crystal, symmetry, functional, result
LiTiON, "P-3m1, No. 164", r²SCAN+rVV10, calculated band gap 3.0 eV
BaSn, Pm-3m, DFT-PBE, formation energy -0.5 eV/atom